Computed values

We ran DFT (r2SCAN) on LaPuN<sub>2</sub> (R-3m, no. 166) and found that its size of the spin moment per plutonium atom with spin-orbit interaction included is 3.85 Bohr magnetons and its size of the spin moment per nitrogen atom with spin-orbit interaction included is 0.15 Bohr magnetons.

We ran r²SCAN+U and HSE06 on MgSc<sub>2</sub>MoO<sub>6</sub> (P1, no. 1) (remark: signs depend on the cell's orientation) and found that its e<sub>21</sub> component of the piezoelectric stress tensor is 0.02 C/m2, its e<sub>22</sub> component of the piezoelectric stress tensor is 0.26 C/m2, its e<sub>23</sub> component of the piezoelectric stress tensor is 0.15 C/m2, its e<sub>24</sub> component of the piezoelectric stress tensor is 0.01 C/m2, its e<sub>25</sub> component of the piezoelectric stress tensor is 0.01 C/m2 and its e<sub>26</sub> component of the piezoelectric stress tensor is 0.16 C/m2.

When Ti<sub>2</sub>Ga<sub>3</sub> (P4/m, no. 83) is calculated with DFT (r2SCAN), the average on-site IFC (Ti) is 158 N/m and the average on-site IFC (Ga) is 117 N/m.

When Cd2P2O7·2H2O (P-1) is calculated with hybrid DFT (HSE06), the computed bandgap energy is 5.29 eV.

We ran r²SCAN+rVV10 on Tl3Ce3NpS8 (R-3m) and found that its number of electrons in occupied 6d states per Np atom is 2.2, its number of electrons in occupied 5f states per Np atom is 3.9, its neptunium 5f band centre (filled states only, valence band top at zero) is -1.81 eV, its number of electrons in occupied 3p states per S atom is 4.6 and its sulfur 3p band centre (filled states only, valence band top at zero) is -3.14 eV.

When Sr<sub>2</sub>Mn<sub>2</sub>SnO<sub>8</sub> (C2/m, no. 12) (at 300 K) is calculated with r²SCAN+U, the Λ<sub>median</sub> of heat-carrying phonons is 63 nm, the median phonon group velocity (heat-carrying modes) is 3.2 km/s and the median lifetime of heat-carrying phonons is 17 ps.

We ran hybrid DFT (HSE06) on ZrSn<sub>2</sub>Se<sub>4</sub> (Pbam, no. 55) and found that its computed bandgap energy is 1.01 eV.

When C<sub>7</sub>H<sub>5</sub>KOS (C2/c, no. 15) is calculated with r²SCAN+rVV10, the elastic tensor component C<sub>44</sub> is 6.3 GPa, the elastic tensor component C<sub>55</sub> is 4.9 GPa, the elastic tensor component C<sub>66</sub> is 5.4 GPa, the elastic tensor component C<sub>15</sub> is -1.6 GPa, the elastic tensor component C<sub>25</sub> is 0.2 GPa and the elastic tensor component C<sub>35</sub> is -1.9 GPa.